Q: What does r2SCAN+U+rVV10 give for C2H6NiO6 (space group P21/c)?
A: The vibrational free energy (50 K) is 186 meV/atom, the vibrational free energy (100 K) is 184 meV/atom, the vibrational free energy (200 K) is 178 meV/atom, the vibrational free energy (298 K) is 167 meV/atom, the vibrational free energy (600 K) is 108 meV/atom and the vibrational free energy (1000 K) is -10 meV/atom.